Ca2NiCoN2 (Pmmm) was studied in r2SCAN, where its magnetic moment per formula unit equals 0.00 μB.
Within r2SCAN, IrZnGa2 (P4_2/mnm) is found to have a total magnetic moment per formula unit of 0.00 μB.
Within r2SCAN, RuAu2Al2 (I4/mmm) is found to have a total spin moment of 0.00 μB per formula unit.
V4O7 (P-1) was studied in optB86b-vdW, where its total spin moment equals 6.00 μB per formula unit.
Within PBE, PbNdO2I (Cmcm) (remark: 4f moments left out) is found to have a net moment per formula unit of 0.00 μB.
1T-Gd2CCl2 (P-3m1) was studied in r2SCAN+rVV10, where its net magnetic moment equals 0.00 μB/formula unit.
Within r2SCAN+rVV10, Cu2PSe4F (P2_12_12) is found to have a net moment of 0.00 μB/formula unit.
cubic perovskite thallium manganese trichloride (Pm-3m) was studied in BEEF-vdW (remark: in its own antiferromagnetic order), where its total spin moment per formula unit equals 0.00 μB.
FeTaCl2F6 (P4/m) was studied in r2SCAN+U, where its total magnetic moment equals 0.00 μB per formula unit.
Sc3Pt4Al7 (C2/m) was studied in r2SCAN, where its magnetic moment equals 0.00 μB/formula unit.
Within r2SCAN, Tl2MgNiGaAl9F36 (P-1) (remark: the magnetic order is undecided) is found to have a total magnetic moment of 2.0 μB per formula unit.
SrP2Se6 (I4/mcm) was studied in r2SCAN, where its net moment equals 0.00 μB/formula unit.
Within PBE+D3, K2EuGeSe5 (P21/c) (remark: in its own antiferromagnetic order) is found to have a net moment per formula unit of 0.00 μB.
C24H24Cl2CuN8O10 (P-1) was studied in r2SCAN+rVV10, where its magnetic moment equals 1.00 μB per formula unit.
SrCu2PdO4 (P4/mmm) was studied in r2SCAN, where its total spin moment equals 0.11 μB per formula unit.
BaPbMnZn2As2O2 (I4mm) was studied in MS-PBEl (remark: another spin order may be lower), where its total moment μ_tot equals 4.86 μB per formula unit.